Simulation summary

[HSE06 with spin–orbit coupling] interface of Al₀.₂₅Ga₀.₇₅As₀.₅P₀.₅ with Ge (substrate: Ge(110)) (remark: this method failed a lab check: barrier for electrons): CBM of Ge relative to Al₀.₂₅Ga₀.₇₅As₀.₅P₀.₅ = -0.287 eV
[a dielectric-dependent hybrid with spin–orbit coupling] interface of SrZrO₃ with Sr₀.₅Ca₀.₅ZrO₃ (substrate: NdScO₃(001)) (remark: this method failed a lab check: barrier for electrons): CBM of Sr₀.₅Ca₀.₅ZrO₃ relative to SrZrO₃ = 0.123 eV
[HSE06 with spin–orbit coupling] interface of In₀.₇₅Ga₀.₂₅P with GaAs₀.₈₇₅P₀.₁₂₅ (substrate: GaAs(001)): CBM of GaAs₀.₈₇₅P₀.₁₂₅ relative to In₀.₇₅Ga₀.₂₅P = 0.119 eV, VBM of In₀.₇₅Ga₀.₂₅P relative to GaAs₀.₈₇₅P₀.₁₂₅ = -0.333 eV, theoretical band gap of In₀.₇₅Ga₀.₂₅P = 1.615 eV, theoretical band gap of GaAs₀.₈₇₅P₀.₁₂₅ = 1.401 eV
[HSE06 with spin–orbit coupling] CdSe/Zn0.125Cd0.5625Mg0.3125Se on Zn0.125Cd0.875Se(001): CBM of Zn₀.₁₂₅Cd₀.₅₆₂₅Mg₀.₃₁₂₅Se relative to CdSe = 0.398 eV, VBM of CdSe relative to Zn₀.₁₂₅Cd₀.₅₆₂₅Mg₀.₃₁₂₅Se = 0.220 eV, theoretical band gap of CdSe = 1.37 eV, theoretical band gap of Zn₀.₁₂₅Cd₀.₅₆₂₅Mg₀.₃₁₂₅Se = 1.99 eV
[a dielectric-dependent hybrid with spin–orbit coupling] interface of LaIn₀.₅Y₀.₅O₃ with SrHfO₃ (substrate: SrHfO₃(001)) (remark: this method failed a lab check: barrier for electrons): CBM of SrHfO₃ relative to LaIn₀.₅Y₀.₅O₃ = -0.357 eV
[HSE06 with spin–orbit coupling] interface of Zn₀.₉₃₇₅Mg₀.₀₆₂₅Se with Ge (substrate: GaAs(110)) (remark: this method failed a lab check: barrier for electrons): CBM of Ge relative to Zn₀.₉₃₇₅Mg₀.₀₆₂₅Se = -0.0495 eV
[HSE06 with spin–orbit coupling] Zn0.3125Mg0.6875S0.875Se0.125/Zn0.1875Mg0.8125S0.5625Se0.4375 on MgS(001): CBM of Zn₀.₁₈₇₅Mg₀.₈₁₂₅S₀.₅₆₂₅Se₀.₄₃₇₅ relative to Zn₀.₃₁₂₅Mg₀.₆₈₇₅S₀.₈₇₅Se₀.₁₂₅ = 0.021 eV, VBM of Zn₀.₃₁₂₅Mg₀.₆₈₇₅S₀.₈₇₅Se₀.₁₂₅ relative to Zn₀.₁₈₇₅Mg₀.₈₁₂₅S₀.₅₆₂₅Se₀.₄₃₇₅ = -0.150 eV, theoretical band gap of Zn₀.₃₁₂₅Mg₀.₆₈₇₅S₀.₈₇₅Se₀.₁₂₅ = 3.744 eV, theoretical band gap of Zn₀.₁₈₇₅Mg₀.₈₁₂₅S₀.₅₆₂₅Se₀.₄₃₇₅ = 3.614 eV
[HSE06 with spin–orbit coupling] interface of Cd₀.₃₇₅Mg₀.₆₂₅Se₀.₈₁₂₅Te₀.₁₈₇₅ with ZnTe (substrate: ZnTe(001)): CBM of ZnTe relative to Cd₀.₃₇₅Mg₀.₆₂₅Se₀.₈₁₂₅Te₀.₁₈₇₅ = 0.736 eV, VBM of Cd₀.₃₇₅Mg₀.₆₂₅Se₀.₈₁₂₅Te₀.₁₈₇₅ relative to ZnTe = -1.030 eV, theoretical band gap of Cd₀.₃₇₅Mg₀.₆₂₅Se₀.₈₁₂₅Te₀.₁₈₇₅ = 2.283 eV, theoretical band gap of ZnTe = 1.989 eV
[HSE06 with spin–orbit coupling] interface of In₀.₇₅Al₀.₁₈₇₅Ga₀.₀₆₂₅P with Zn₀.₃₁₂₅Cd₀.₁₈₇₅Mg₀.₅S (substrate: GaAs(110)) (remark: this method failed a lab check: barrier for electrons): CBM of Zn₀.₃₁₂₅Cd₀.₁₈₇₅Mg₀.₅S relative to In₀.₇₅Al₀.₁₈₇₅Ga₀.₀₆₂₅P = 0.0544 eV
[a dielectric-dependent hybrid with spin–orbit coupling] β-Al0.75In0.5Ga0.75O3/β-In0.25Ga1.75O3 on β-Al0.75In0.5Ga0.75O3(−201): CBM of β-In₀.₂₅Ga₁.₇₅O₃ relative to β-Al₀.₇₅In₀.₅Ga₀.₇₅O₃ = -0.320 eV, theoretical band gap of β-Al₀.₇₅In₀.₅Ga₀.₇₅O₃ = 4.957 eV, theoretical band gap of β-In₀.₂₅Ga₁.₇₅O₃ = 4.748 eV
[HSE06 with spin–orbit coupling] Si0.6875Ge0.3125/Si0.9375Ge0.0625 on Si(001): CBM of Si₀.₉₃₇₅Ge₀.₀₆₂₅ relative to Si₀.₆₈₇₅Ge₀.₃₁₂₅ = -0.083 eV, VBM of Si₀.₆₈₇₅Ge₀.₃₁₂₅ relative to Si₀.₉₃₇₅Ge₀.₀₆₂₅ = 0.261 eV, theoretical band gap of Si₀.₆₈₇₅Ge₀.₃₁₂₅ = 0.896 eV, theoretical band gap of Si₀.₉₃₇₅Ge₀.₀₆₂₅ = 1.073 eV
[HSE06 with spin–orbit coupling] interface of GaAs₀.₀₆₂₅Sb₀.₉₃₇₅ with In₀.₈₇₅Al₀.₁₂₅As (substrate: In₀.₉₃₇₅Ga₀.₀₆₂₅As(001)): CBM of In₀.₈₇₅Al₀.₁₂₅As relative to GaAs₀.₀₆₂₅Sb₀.₉₃₇₅ = -0.677 eV, VBM of GaAs₀.₀₆₂₅Sb₀.₉₃₇₅ relative to In₀.₈₇₅Al₀.₁₂₅As = 0.629 eV, theoretical band gap of GaAs₀.₀₆₂₅Sb₀.₉₃₇₅ = 0.577 eV, theoretical band gap of In₀.₈₇₅Al₀.₁₂₅As = 0.530 eV
[HSE06 with spin–orbit coupling] interface of GaSb with AlAs₀.₃₁₂₅Sb₀.₆₈₇₅ (substrate: GaAs₀.₁₈₇₅Sb₀.₈₁₂₅(110)): CBM of AlAs₀.₃₁₂₅Sb₀.₆₈₇₅ relative to GaSb = 0.157 eV, VBM of GaSb relative to AlAs₀.₃₁₂₅Sb₀.₆₈₇₅ = 0.692 eV, theoretical band gap of GaSb = 0.657 eV, theoretical band gap of AlAs₀.₃₁₂₅Sb₀.₆₈₇₅ = 1.51 eV
[HSE06 with spin–orbit coupling] In0.5Ga0.5As0.875Sb0.125/In0.375Ga0.625As0.8125Sb0.1875 on InP(001): CBM of In₀.₃₇₅Ga₀.₆₂₅As₀.₈₁₂₅Sb₀.₁₈₇₅ relative to In₀.₅Ga₀.₅As₀.₈₇₅Sb₀.₁₂₅ = 0.070 eV, VBM of In₀.₅Ga₀.₅As₀.₈₇₅Sb₀.₁₂₅ relative to In₀.₃₇₅Ga₀.₆₂₅As₀.₈₁₂₅Sb₀.₁₈₇₅ = -0.024 eV, theoretical band gap of In₀.₅Ga₀.₅As₀.₈₇₅Sb₀.₁₂₅ = 0.458 eV, theoretical band gap of In₀.₃₇₅Ga₀.₆₂₅As₀.₈₁₂₅Sb₀.₁₈₇₅ = 0.505 eV
[HSE06 with spin–orbit coupling] interface of GaSb with In₀.₃₁₂₅Ga₀.₆₈₇₅Sb (substrate: GaSb(001)): CBM of In₀.₃₁₂₅Ga₀.₆₈₇₅Sb relative to GaSb = -0.116 eV, VBM of GaSb relative to In₀.₃₁₂₅Ga₀.₆₈₇₅Sb = -0.122 eV, theoretical band gap of GaSb = 0.589 eV, theoretical band gap of In₀.₃₁₂₅Ga₀.₆₈₇₅Sb = 0.351 eV
[HSE06 with spin–orbit coupling] interface of Si₀.₀₃₁₂₅Ge₀.₉₆₈₇₅ with Si₀.₄₀₆₂₅Ge₀.₅₉₃₇₅ (substrate: Si(001)): CBM of Si₀.₄₀₆₂₅Ge₀.₅₉₃₇₅ relative to Si₀.₀₃₁₂₅Ge₀.₉₆₈₇₅ = -0.164 eV, VBM of Si₀.₀₃₁₂₅Ge₀.₉₆₈₇₅ relative to Si₀.₄₀₆₂₅Ge₀.₅₉₃₇₅ = 0.394 eV, theoretical band gap of Si₀.₀₃₁₂₅Ge₀.₉₆₈₇₅ = 0.483 eV, theoretical band gap of Si₀.₄₀₆₂₅Ge₀.₅₉₃₇₅ = 0.713 eV
[HSE06 with spin–orbit coupling] interface of In₀.₂₅Al₀.₇₅As with In₀.₅₆₂₅Ga₀.₄₃₇₅As₀.₈₁₂₅Sb₀.₁₈₇₅ (substrate: InP(001)): CBM of In₀.₅₆₂₅Ga₀.₄₃₇₅As₀.₈₁₂₅Sb₀.₁₈₇₅ relative to In₀.₂₅Al₀.₇₅As = -0.774 eV, VBM of In₀.₂₅Al₀.₇₅As relative to In₀.₅₆₂₅Ga₀.₄₃₇₅As₀.₈₁₂₅Sb₀.₁₈₇₅ = -0.572 eV, theoretical band gap of In₀.₂₅Al₀.₇₅As = 1.753 eV, theoretical band gap of In₀.₅₆₂₅Ga₀.₄₃₇₅As₀.₈₁₂₅Sb₀.₁₈₇₅ = 0.407 eV
[a dielectric-dependent hybrid with spin–orbit coupling] BaTiO3/BiScO3 on BiScO3(001) (remark: this method failed a lab check: barrier for electrons): CBM of BiScO₃ relative to BaTiO₃ = 0.935 eV
[HSE06 with spin–orbit coupling] In0.125Ga0.875As0.125Sb0.875/In0.125Al0.875As on InP(001): CBM of In₀.₁₂₅Al₀.₈₇₅As relative to In₀.₁₂₅Ga₀.₈₇₅As₀.₁₂₅Sb₀.₈₇₅ = -0.0253 eV, VBM of In₀.₁₂₅Ga₀.₈₇₅As₀.₁₂₅Sb₀.₈₇₅ relative to In₀.₁₂₅Al₀.₈₇₅As = 1.19 eV, theoretical band gap of In₀.₁₂₅Ga₀.₈₇₅As₀.₁₂₅Sb₀.₈₇₅ = 0.517 eV, theoretical band gap of In₀.₁₂₅Al₀.₈₇₅As = 1.68 eV
[a dielectric-dependent hybrid with spin–orbit coupling] AgNbO3/AgTaO3 on PrScO3(001) (remark: this method failed a lab check: barrier for electrons): CBM of AgTaO₃ relative to AgNbO₃ = 0.762 eV
[HSE06 with spin–orbit coupling] Al0.0625Ga0.9375P0.6875Sb0.3125/Al0.3125Ga0.6875As0.9375P0.0625 on AlAs0.9375P0.0625(001): CBM of Al₀.₃₁₂₅Ga₀.₆₈₇₅As₀.₉₃₇₅P₀.₀₆₂₅ relative to Al₀.₀₆₂₅Ga₀.₉₃₇₅P₀.₆₈₇₅Sb₀.₃₁₂₅ = -0.051 eV, VBM of Al₀.₀₆₂₅Ga₀.₉₃₇₅P₀.₆₈₇₅Sb₀.₃₁₂₅ relative to Al₀.₃₁₂₅Ga₀.₆₈₇₅As₀.₉₃₇₅P₀.₀₆₂₅ = 0.362 eV, theoretical band gap of Al₀.₀₆₂₅Ga₀.₉₃₇₅P₀.₆₈₇₅Sb₀.₃₁₂₅ = 1.457 eV, theoretical band gap of Al₀.₃₁₂₅Ga₀.₆₈₇₅As₀.₉₃₇₅P₀.₀₆₂₅ = 1.768 eV
[HSE06 with spin–orbit coupling] Si0.34375Ge0.65625/Ge on Si0.34375Ge0.65625(001): CBM of Ge relative to Si₀.₃₄₃₇₅Ge₀.₆₅₆₂₅ = 0.112 eV, VBM of Si₀.₃₄₃₇₅Ge₀.₆₅₆₂₅ relative to Ge = -0.352 eV, theoretical band gap of Si₀.₃₄₃₇₅Ge₀.₆₅₆₂₅ = 0.937 eV, theoretical band gap of Ge = 0.697 eV
[HSE06 with spin–orbit coupling] In0.125Ga0.875Sb/In0.0625Al0.4375Ga0.5As0.375Sb0.625 on InAs(001): CBM of In₀.₀₆₂₅Al₀.₄₃₇₅Ga₀.₅As₀.₃₇₅Sb₀.₆₂₅ relative to In₀.₁₂₅Ga₀.₈₇₅Sb = 0.0786 eV, VBM of In₀.₁₂₅Ga₀.₈₇₅Sb relative to In₀.₀₆₂₅Al₀.₄₃₇₅Ga₀.₅As₀.₃₇₅Sb₀.₆₂₅ = 0.384 eV, theoretical band gap of In₀.₁₂₅Ga₀.₈₇₅Sb = 0.468 eV, theoretical band gap of In₀.₀₆₂₅Al₀.₄₃₇₅Ga₀.₅As₀.₃₇₅Sb₀.₆₂₅ = 0.930 eV
[HSE06 with spin–orbit coupling] AlAs0.375Sb0.625/Al0.5Ga0.5As0.5625Sb0.4375 on InP(110): CBM of Al₀.₅Ga₀.₅As₀.₅₆₂₅Sb₀.₄₃₇₅ relative to AlAs₀.₃₇₅Sb₀.₆₂₅ = 0.076 eV, VBM of AlAs₀.₃₇₅Sb₀.₆₂₅ relative to Al₀.₅Ga₀.₅As₀.₅₆₂₅Sb₀.₄₃₇₅ = -0.010 eV, theoretical band gap of AlAs₀.₃₇₅Sb₀.₆₂₅ = 1.280 eV, theoretical band gap of Al₀.₅Ga₀.₅As₀.₅₆₂₅Sb₀.₄₃₇₅ = 1.346 eV